Laboratory data

Ni by measurement -> Sommerfeld coefficient 7.11 mJ/(mol K²)
VH0.5 by measurement -> Sommerfeld coefficient 4.54 mJ/(mol K²)
U (α) by measurement -> Sommerfeld coefficient 9.1 mJ/(mol K²)
PrRu4As12 (filled skutterudite, approximate, from normal-state C/T vs T^2 fit) by measurement -> Sommerfeld coefficient 70 mJ/(mol K²)
UPt4Ge12 (Im-3, filled skutterudite, low-temperature fit including spin-fluctuation term) by measurement -> Sommerfeld coefficient 156.1 mJ/(mol K²)
La (hexagonal) by measurement -> Sommerfeld coefficient 10.1 mJ/(mol K²)
Mo0.240Re0.204Ru0.299Pd0.117Pt0.140 (P63/mmc, hcp) by measurement -> Sommerfeld coefficient 2.77 mJ/(mol K²)
Ti by measurement -> Sommerfeld coefficient 3.44 mJ/(mol K²)
PuCoGa5 (approximate) by measurement -> Sommerfeld coefficient 77 mJ/(mol K²)
UPdSn (P63mc, GaGeLi type) by measurement -> Sommerfeld coefficient 5.1 mJ/(mol K²)
LaNi5H6.3 by measurement -> Sommerfeld coefficient 40.3 mJ/(mol K²)
UBe13 by measurement -> Sommerfeld coefficient 1100 mJ/(mol K²)
YbBiPt (F-43m, half-Heusler, approximate, heavy-fermion value below about 4 K) by measurement -> Sommerfeld coefficient 8100 mJ/(mol K²)
Pt by measurement -> Sommerfeld coefficient 6.68 mJ/(mol K²)
Ta (mean of several measurements) by measurement -> Sommerfeld coefficient 5.84 mJ/(mol K²)
Al by measurement -> Sommerfeld coefficient 1.26 mJ/(mol K²)
Al (Fm-3m, fcc) by measurement -> Sommerfeld coefficient 1.36 mJ/(mol K²)
CeBe13 (high-temperature extrapolation, above low-temperature anomaly, around 5 K) by measurement -> Sommerfeld coefficient 58.7 mJ/(mol K²)
NdFe4As12 (Im-3, filled skutterudite) by measurement -> Sommerfeld coefficient 134 mJ/(mol K²)
NiMn (P4/mmm, L1_0) by measurement -> Sommerfeld coefficient 0.62 mJ/(mol K²)
V by measurement -> Sommerfeld coefficient 9.25 mJ/(mol K²)
Y2O2Bi (I4/mmm, polycrystal, nominal x = 1.6 sample, normal state at 1000 Oe) by measurement -> Sommerfeld coefficient 2.71 mJ/(mol K²)
Hf (P63/mmc, hcp) by measurement -> Sommerfeld coefficient 2.4 mJ/(mol K²)
ThNi2Al3 (polycrystal, Haucke compound, under 2% second phase) by measurement -> Sommerfeld coefficient 8.46 mJ/(mol K²)